WC run on KRb₃Li₄Te₄ (I4mm), biaxial ε∥ = -1.5%, (001) plane finished: electron effective mass = 0.23 m_e
r2SCAN+U run on Ba2HfVO6 (I4/mmm) finished: electron effective mass = 0.99 m_e
r²SCAN run on CdZn₃Se₃Te (Imm2) finished: electron effective mass = 0.11 m_e
r²SCAN run on AgC₃O₅N₅ (P2₁/c) finished: electron effective mass = 9.20 m_e